{"formula": "Mg2SiO4", "sg": "I-42d", "xc": "PET-MAD-S 1.6 (machine-learned potential)", "volume of the conventional unit cell [Å³]": 308.1, "number of atoms in the cell": 28}
{"formula": "SnPtO4", "sg": "I41md", "xc": "DFT (PBEsol)", "volume of the conventional unit cell [Å³]": 275.3, "number of formula units Z": 4}
{"formula": "CaTi₂Ir₂", "sg": "I4/mmm", "xc": "DFT (PBEsol)", "volume of the conventional unit cell [Å³]": 189.9, "number of formula units Z": 2}
{"formula": "Cd₂GeTe₄", "sg": "I4̄2m", "xc": "r2SCAN meta-GGA", "volume of the conventional unit cell (14 atoms) [Å³]": 497.5}
{"formula": "C₇H₄F₂Se", "sg": "P2₁/m", "xc": "r2SCAN+D3(BJ)", "volume of the conventional unit cell [Å³]": 377.1, "number of atoms in the cell": 28, "volume per atom [Å³]": 13.47}
{"formula": "Ca₂MgAg₃", "sg": "R3̄m", "xc": "DFT (PBEsol)", "volume of the conventional unit cell (hexagonal axes) [Å³]": 397.1, "number of atoms in the cell": 18}
{"formula": "CsNa2Cu2Cl6", "sg": "P-1", "xc": "r2SCAN+rVV10", "volume of the conventional unit cell [Å³]": 292.2, "number of atoms in the cell": 11, "volume per atom [Å³]": 26.56}
{"formula": "Cr₃Bi₂", "sg": "R3̄m", "xc": "DFT-LDA", "volume of the conventional unit cell (hexagonal axes) [Å³]": 527.1, "number of atoms in the cell": 30}
{"formula": "copper dialuminide (CuAl₂)", "sg": "P2₁/m", "xc": "EAM (force field)", "volume of the conventional unit cell [Å³]": 91.15, "number of atoms in the cell": 6}
{"formula": "cubic perovskite potassium niobium oxide", "xc": "AM05", "volume of the conventional unit cell (5 atoms) [Å³]": 63.60}
{"formula": "Li₂IrIn", "sg": "F4̄3m", "xc": "AM05", "volume of the conventional unit cell (Z = 4) [Å³]": 240.4, "volume per atom [Å³]": 15.03}
{"formula": "LiLa₂Cd", "sg": "Fm3̄m", "xc": "r2SCAN meta-GGA", "volume of the conventional unit cell [Å³]": 481.6, "number of formula units Z": 4, "volume per atom [Å³]": 30.10}
{"formula": "CsSnI₂Br perovskite", "sg": "P4/mmm", "xc": "r2SCAN+rVV10", "volume of the conventional unit cell (5 atoms) [Å³]": 219.4}
{"formula": "Cs3TlW2S8", "sg": "P-3m1", "xc": "r2SCAN+rVV10", "volume of the conventional unit cell (Z = 1) [Å³]": 461.4}
{"formula": "InAl3Te6", "sg": "P1", "xc": "HSE06 hybrid DFT", "volume of the conventional unit cell [Å³]": 337.2, "number of formula units Z": 1, "volume per atom [Å³]": 33.72}
{"formula": "VMnB₈", "sg": "P2/m", "xc": "MACE-MPA-0 (machine-learned potential)", "volume of the conventional unit cell [Å³]": 75.87, "number of atoms in the cell": 10}
{"formula": "antimony oxybromide (SbOBr)", "sg": "P4/nmm", "xc": "r2SCAN+rVV10", "volume of the conventional unit cell [Å³]": 118.5, "number of atoms in the cell": 6}
{"formula": "strontium fluorosilicate (SrSiF₆)", "sg": "R3̄", "xc": "DFT (PBEsol)", "volume of the conventional unit cell (hexagonal axes, Z = 3) [Å³]": 351.5}
{"formula": "CdIn2SiO6", "sg": "R3", "xc": "r2SCAN meta-GGA", "volume of the conventional unit cell (hexagonal axes) [Å³]": 343.4, "number of formula units Z": 3, "volume per atom [Å³]": 11.45}
{"formula": "Sc₃Pd₂Ga₃Si", "sg": "P6̄2m", "xc": "DFT (PBEsol)", "volume of the conventional unit cell (9 atoms) [Å³]": 152.6, "volume per atom [Å³]": 16.95}
{"formula": "Ba₂OTe", "sg": "R3̄m", "xc": "SevenNet-0 (machine-learned potential)", "volume of the conventional unit cell (hexagonal axes) [Å³]": 379.4, "number of atoms in the cell": 12}
{"formula": "4H-Ge", "sg": "P63/mmc", "xc": "r2SCAN meta-GGA", "volume of the conventional unit cell [Å³]": 182.5, "number of atoms in the cell": 8}
{"formula": "antimony sulfide (Sb₂S₃)", "sg": "P2₁/m", "xc": "r2SCAN+rVV10", "volume of the conventional unit cell [Å³]": 543.8, "number of atoms in the cell": 20}
{"formula": "Rb₃Au₃PbSb", "sg": "R3m", "xc": "DFT (PBE)", "volume of the conventional unit cell (hexagonal axes) [Å³]": 879.4, "number of formula units Z": 3, "volume per atom [Å³]": 36.64}